DFT results

According to r2SCAN, C15 ZrFe2 [Fd-3m] has a largest local moment of 2.51 μ_B, a saturation magnetic polarisation Js of 0.93 T, a modulus of the electron spin polarization P(EF) of 11 % and a ferromagnetic stabilization energy relative to the lowest competing magnetic order of 100.5 meV per magnetic atom. Measurements on it find an ordered moment of 1.56 μB (MgCu2 type, for Fe) and a saturation moment per atom of 1.04 μB (cubic Laves, polycrystal, 4.2 K, saturation magnetization).